First-principles data

NaLiFe2Se4 [I-4] by r2SCAN+rVV10 => cell volume V 390.2 Å³, number of atoms in the cell 16
TiNbRu2 [Pm-3m] by GGA-PBEsol => cell volume V 236.3 Å³, number of formula units Z 4
RbBaSb [Pnma] by r²SCAN => cell volume V 525.2 Å³, number of formula units Z 4
SnSiO₄ [Cmmm] by GGA-PBE => cell volume V 122.6 Å³, number of formula units Z 2, volume per atom 10.21 Å³
Mg₃ZnO₄ [Cmmm] by WC => cell volume V 153.3 Å³, number of formula units Z 2
Al₆AsP₅ [R3] by r²SCAN => cell volume V (hexagonal axes, 36 atoms) 751.1 Å³
ordered ScSe₀.₅Te₀.₅ [R-3m] by SCAN => cell volume V (hexagonal axes, 12 atoms) 274.2 Å³
Cs₂AgInClF₅ [I4mm] by r²SCAN => cell volume V (Z = 2) 412.8 Å³